Simulation summary

## BaMnTeO6 in P312
Boltzmann equation in the hybrid HSE06 results
remark: without scattering by spins
κ_L,max/κ_L,min (HSE06, 300 K): 2.28
κ_L along the lowest-κ_L direction (HSE06, 300 K): 4.40 W/(m·K)
direction-averaged lattice thermal conductivity κ_lat at 300 K from the HSE06 phonon BTE: 8.16 W/(m·K)